With DFT (PBEsol), we obtain for Rh₆Lu₂YCa₃ (Cmmm) (remark: without LO-TO splitting) a highest zone-center phonon of 243 cm-1.

Calculations on Sn₂Ir₃Sr (P6/mmm) with r2SCAN meta-GGA yield a unscreened plasma energy of free electrons of 5.01 eV, a least unscreened plasma energy over polarisations of 2.70 eV, a lowest plasmon of 4.46 eV, a width of clear window above plasmon of 0.00 eV, a plasmonic quality −ε1/ε2 at 633 nm of 0.20 and a sunlight absorbed by an opaque piece of 38 %.

With HSE06 hybrid DFT, we obtain for Ge5C3 (R3m) a bulk modulus of 72 GPa.

With r2SCAN meta-GGA, we obtain for an Oᵢ center in SnHf₃ (I4/mmm) a binding energy of one added O atom of 5.00 eV, a volume that one added O atom takes up of 4.5 Å³ and a change of the cell's net moment with one O atom added of 0.00 μB.

Calculations on Cd₂BaP₂ (P3̄m1) with r²SCAN+rVV10 yield an electron density of states mass of 0.36 m_e, an effective density of conduction states at 300 K of 5.4e+18 per cm³, a distance to the next conduction band of 0.04 eV, a hole mass of 0.41 m_e, a hole density of states mass of 0.81 m_e and an effective density of valence states at 300 K of 1.8e+19 per cm³.

With r2SCAN meta-GGA, we obtain for PtCo₂Ti (P4/mmm) a permittivity at 633 nm (ε1) of 15 and a permittivity at 633 nm (ε2) of 56.

Calculations on C₁₄H₁₄N₂O₅ (P1̄) with r²SCAN+rVV10 yield a volume of 9 Å³/atom.

With r2SCAN meta-GGA, we obtain for sanbornite (barium disilicate) a strongest infrared line of 1035 cm-1, a strongest infrared line's intensity of 1295 km/mol, a total infrared intensity of 5107 km/mol and a highest polar longitudinal frequency of 1137 cm-1.

With HSE06 hybrid DFT, we obtain for AgGa5Se8 (P-42m) a calculated least direct gap of 1.69 eV and a calculated band gap with spin-orbit coupling of 1.48 eV.

With r²SCAN+U, we obtain for Fe₄O₃F₅ (Pc) a magnetic moment of 0.0 μB/atom.

Calculations on the (114) surface of AgCu2AsTe4 (I-42m) with r²SCAN+rVV10 yield a surface energy of 0.5 J/m2.

With r2SCAN meta-GGA, we obtain for Au₈Cu₂Hf (C2/m) a quadrupole coupling size (Cu) of 1.69 MHz and a highest NQR line (Cu) of 0.933 MHz.